ZnMgSSe (space group R3m), -2% equibiaxial strain in (101̄0); DFT (PBEsol); out-of-plane strain ε_⊥ for the (101̄0) orientation: 1.939 %